We ran r2SCAN on Na3Ir4Ge4 (I-43m) and found that its unit cell volume (Z = 2) is 426.4 Å³ and its volume per atom is 19.38 Å³.